Computed values

Within PBEsol+DMFT, Ta5Fe in Cmmm is found to have a Sommerfeld constant of 14.202 mJ/(mol K²).

Within PBEsol+DMFT, VGa3 in I4/mmm is found to have a Sommerfeld constant of 3.680 mJ/(mol K²).